DFT results

r2SCAN+D4 predicts that PtICl (space group Pc) has a magnetic moment of 0.00 μB/formula unit.
r2SCAN gives Mg$_{22}$Ti$_{6}$O$_{27}$ (space group #2) a magnetic moment of 0.00 μB/formula unit.